- glassy Sr0.36Hf0.35Al0.29O1.495: r²SCAN (remark: a learned potential made the glass) zero-frequency dielectric constant 12.515
- glassy Al0.58Sc0.22Si0.2O1.6: r²SCAN (remark: a learned potential made the glass) zero-frequency dielectric constant 8.405